Simulation summary

[r²SCAN+U] triclinic Ni6Sb2O11 (space group P-1): volume of the unit cell (19 atoms) = 208.8 Å³
[LAK] tetragonal Al2Si (space group P4/nmm): conventional cell volume (Z = 2) = 95.40 Å³, volume per atom = 15.90 Å³
[HSE06 hybrid DFT] tetragonal CoAgCuBr4 (space group I-4): unit cell volume (14 atoms) = 412.5 Å³, volume per atom = 29.46 Å³
[r2SCAN meta-GGA] tetragonal RuCs2BrCl5 (space group I4mm): cell volume (Z = 2) = 560.6 Å³, volume per atom = 31.14 Å³
[rev-vdW-DF2] monoclinic TaNaI6 (space group C2/m): volume of the conventional unit cell (Z = 2) = 616.0 Å³
[optB88-vdW] B2 PtSc (space group Pm-3m): conventional cell volume = 35.72 Å³, number of atoms in the cell = 2
[r2SCAN meta-GGA] orthorhombic La2SiAs (space group Cmcm): volume of the unit cell (Z = 4) = 454.7 Å³
[r2SCAN meta-GGA] Cu2Ti2O5 (space group P-1): unit cell volume = 141.1 Å³, number of formula units Z = 1, volume per atom = 15.68 Å³
[DFT (PBEsol)] cubic RuSrBa2O6 (space group Fm-3m): cell volume (40 atoms) = 612.7 Å³
[DFT (PBEsol)] monoclinic Ta5Si (space group P2/m): unit cell volume (Z = 1) = 101.3 Å³
[SevenNet-0 (machine-learned potential)] NbFeSb (space group P63mc): cell volume (Z = 2) = 103.3 Å³, volume per atom = 17.22 Å³
[DFT (PBEsol)] orthorhombic copper(II) molybdate (CuMoO4) (space group Cmcm): conventional cell volume = 301.6 Å³, number of atoms in the cell = 24, volume per atom = 12.57 Å³
[DFT (PBEsol)] WMoRu5Ir (space group Amm2): unit cell volume (16 atoms) = 222.1 Å³
[DFT (PBE)] cubic SnSi2 (space group Fm-3m): unit cell volume = 282.9 Å³, number of formula units Z = 4
[r2SCAN meta-GGA] orthorhombic ZnCu3Ca4 (space group Pmm2): unit cell volume = 194.0 Å³, number of atoms in the cell = 8
[revTPSS] rhombohedral magnesium carbodiimide (MgCN2) (space group R-3m): unit-cell volume (hexagonal axes, Z = 3) = 131.7 Å³, volume per atom = 10.98 Å³